- trigonal Se (space group P3121): SevenNet-l3i5 (machine-learned potential) (remark: doubtful: it relaxed to a cell whose proportions differ from the given one's by over 8%) cell volume 104.3 Å³, number of atoms in the cell 3, volume per atom 34.76 Å³